Simulation summary

TaNbAs2 in No. 7 by HSE06 → conventional cell volume 137.7 Å³, number of formula units Z 2
Li2MgSiS4 in No. 31 by PBE → conventional cell volume (Z = 2) 328.2 Å³, volume per atom 20.51 Å³
InGaBi2 in No. 156 by BEEF-vdW → conventional cell volume 152.6 Å³, number of formula units Z 1
tetragonal strontium disilicide by PET-OMat-S (machine-learned potential) → conventional cell volume 276.4 Å³, number of atoms in the cell 12